According to r2SCAN meta-GGA, Ba5P4 (Cmce) has a cell volume V of 1182 Å³, a number of formula units Z of 4 and a volume per atom of 32.83 Å³.
At the r2SCAN+D3(BJ) level, Ti2Ga3B (Imm2, #44) shows a cell volume V of 166.1 Å³, a number of atoms in the cell of 12 and a volume per atom of 13.84 Å³.
According to r2SCAN meta-GGA, BeGeN2 (Pmc21, #26) has a cell volume V of 73.92 Å³ and a number of formula units Z of 2.
According to DFT (PBEsol), Ca2ZnAsSb (Cmc21, #36) has a cell volume V (20 atoms) of 496.5 Å³.
At the PBEsol+D3 level, InAl5P6 (P31m, #157) shows a cell volume V of 254.5 Å³, a number of formula units Z of 1 and a volume per atom of 21.21 Å³.
At the DFT (PBE) level, fcc aluminum shows a cell volume V (4 atoms) of 65.66 Å³.
According to r2SCAN+U, Ni4V9O27 (P1, #1) has a cell volume V of 876.8 Å³, a number of formula units Z of 2 and a volume per atom of 10.96 Å³.
According to PET-OMat-S (machine-learned potential), La4CSe3 (P2/c, #13) has a cell volume V (Z = 2) of 429.5 Å³.
At the r2SCAN meta-GGA level, V36Au12C25 (Cm, #8) shows a cell volume V of 1664 Å³ and a number of formula units Z of 2.
At the HSE06 hybrid DFT level, rutile iron(II) fluoride shows a cell volume V of 73.86 Å³ and a number of atoms in the cell of 6.
At the DFT (PBEsol) level, TaV2Ir3Rh3Co3 (P-1, #2) shows a cell volume V (Z = 1) of 154.6 Å³.
According to r2SCAN meta-GGA, SrCaZnGeS5 (Pca21) has a cell volume V (36 atoms) of 821.9 Å³.